At the r2SCAN level, the (130) surface of Ba2InGaO5 (Imma) (ending in half a plane of Ga over O, from the bulk band edges) shows a surface ionization energy of 4.51 eV.
According to r2SCAN, Fe3GaAl2 (C2/m, no. 12) has a largest atomic moment of 2.52 μB, a magnetisation of 0.00 T, a size of the spin polarisation at Fermi level of 0.00 % and a lead of parallel spins over the best other order of -127.1 meV per magnetic atom.
According to MACE-MPA-0+D3(BJ) (machine-learned potential), Na2ThBr6 (P-31m, no. 162) (remark: without LO-TO splitting) has a top optical phonon of 192 cm⁻¹.
At the r2SCAN level, a K2SnSi3O9·H2O(010) slab (P212121, no. 19) shows a surface energy of 0.82 J/m².
At the r²SCAN+rVV10 with HSE06 band edges level, the hexagonal ZnO(11-20)/orthorhombic CaNb2O6(100) heterojunction shows a valence offset (film less substrate) of 1.13 eV and a conduction offset (film less substrate) of -1.63 eV.
At the r2SCAN level, La6AlBi (P4/mmm) shows a net moment of 0.03 μB per atom.
At the r2SCAN level, Hf4CN3 (R-3m) shows a vibrational free energy (50 K) of 61 meV/atom, a vibrational free energy (100 K) of 59 meV/atom, a vibrational free energy (200 K) of 48 meV/atom, a vibrational free energy (298 K) of 29 meV/atom, a vibrational free energy (600 K) of -66 meV/atom and a vibrational free energy (1000 K) of -248 meV/atom.
At the r²SCAN+U level, Sr2DyMoO6 (P21/c) shows an electron density of states mass of 0.99 m_e, an effective density of conduction states at 300 K of 2.5e+19 per cm³, a distance to the next conduction band of its spin of 0.00 eV, a distance to the conduction bottom of the other spin of 0.54 eV, a hole mass of 3.7 m_e and a hole density of states mass of 3.0 m_e.
According to r²SCAN+U, Fe2ScO2(BO3) (Pbam) has an electrons per atom (filled shells, O 2p) of 5.1 and a band centre from the valence band top (filled shells, O 2p) of -4.69 eV.
According to r2SCAN, a two-dimensional structure of arsenic selenide has an electron affinity of 4.59 eV.
According to r2SCAN, Ag4SbTe (P4/mmm, no. 123) has a unscreened plasma energy of free electrons of 3.61 eV, a least unscreened plasma energy over polarisations of 2.54 eV, a lowest plasmon of 11.74 eV, a sunlight absorbed by an opaque piece of 54 %, a daylight through a 10 nm film of 37 % and a width of hyperbolic range of 0.03 eV.
According to HSE06, C14H20CuN10O8 (P-1) has a theoretical band gap of 4.19 eV.
At the r²SCAN with HSE06 band edges level, Co at the Cu position in Tb3CuSiSe7 (P63, no. 173) (under the most favorable growth conditions for the defect) shows a formation energy with Fermi level at valence band top (charge +1) of -0.35 eV, a formation energy with Fermi level at valence band top (charge 0) of 0.57 eV, a formation energy with Fermi level at valence band top (charge -1) of 2.92 eV and a formation energy with Fermi level at valence band top (charge -2) of 5.63 eV.
At the r2SCAN level, Nb2Ga (I4/mmm, no. 139) (lattice fixed to that of Nb2Sn) shows a theoretical band gap of 0.00 eV.
According to r²SCAN+rVV10, Ti4GeTe8 (R3m) has a states at the Fermi level per eV per atom of its element (Ti 3d) of 0.92, a states at the Fermi level per eV per atom of its element (Ge 4s) of 0.13, a states at the Fermi level per eV per atom of its element (Ge 4p) of 0.18, a states at the Fermi level per eV per atom of its element (Te 5s) of 0.011 and a states at the Fermi level per eV per atom of its element (Te 5p) of 0.097.
According to r2SCAN, CaCuAs (P63/mmc, no. 194) (remark: without LO-TO splitting) has a top optical phonon of 249 cm⁻¹.